We ran r2SCAN on ScFeAl4 (Pmma) and found that its cell volume V is 193.2 Å³ and its number of formula units Z is 2. When HfPdSi (P-6m2) is calculated with r2SCAN, the unit cell volume is 48.73 Å³ and the number of atoms in the cell is 3. When W2MoTe6 (Cm) is calculated with r²SCAN+rVV10, the conventional cell volume is 467.8 Å³ and the number of formula units Z is 2. When MgSc2ZrO (P4/mmm) is calculated with MACE-MPA-0 (machine-learned potential), the conventional cell volume (5 atoms) is 93.11 Å³. When Fr2Na3I5 (C2/m) is calculated with PET-MAD-S 1.6 (machine-learned potential), the unit-cell volume (Z = 2) is 893.4 Å³. We ran r2SCAN on Sc5Co2In4 (Pbam) and found that its cell volume is 434.3 Å³, its number of formula units Z is 2 and its volume per atom is 19.74 Å³. When La2Ni3Ga (P-6m2) is calculated with LDA, the unit-cell volume (6 atoms) is 113.4 Å³ and the volume per atom is 18.91 Å³. We ran vdW-DF-cx on K2TeCl4Br2 (I4/mmm) and found that its cell volume V (Z = 2) is 556.8 Å³ and its volume per atom is 30.93 Å³. When Ca2HfO4 (Pbam) is calculated with MACE-MPA-0 (machine-learned potential), the unit cell volume (14 atoms) is 188.2 Å³. When V3W (Fm-3m) is calculated with r2SCAN, the unit cell volume (16 atoms) is 224.2 Å³ and the volume per atom is 14.01 Å³. We ran PET-OMAD-S (machine-learned potential) on CaZrIr2 (P4/mmm) and found that its unit cell volume (4 atoms) is 73.32 Å³. When rock-salt LaP is calculated with r²SCAN+D3(BJ), the cell volume V is 220.0 Å³, the number of formula units Z is 4 and the volume per atom is 27.50 Å³.